Computed values

Within r²SCAN, Sc3MgIr2 (P4/mmm) is found to have a Mg-site Vzz of -0.97 ×10²¹ V/m², a Mg quadrupolar asymmetry parameter ηQ of 0.00, a size of the Mg NMR quadrupolar coupling CQ of 4.66 MHz and a max. NQR freq. (Mg) of 1.40 MHz.
Within r²SCAN, Cs2SiO2(OH)2 (P-1) is found to have a Si-site Vzz of -4.34 ×10²¹ V/m² and a Si quadrupolar asymmetry parameter ηQ of 0.97.